DFT results

DFT (r2SCAN) gives the yttrium iridium gallium silicide Y2Ir3GaSi4 (#115) a main component Vzz of the EFG tensor at Y of 4.68 ×10²¹ V/m², an EFG asymmetry (Y) of 0.33, a main component Vzz of the EFG tensor at Ga of -4.38 ×10²¹ V/m², an EFG asymmetry (Ga) of 0.00, a modulus of the gallium nuclear quadrupole coupling e²Qq/h of 18.1 MHz and a highest Ga NQR frequency of 9.05 MHz.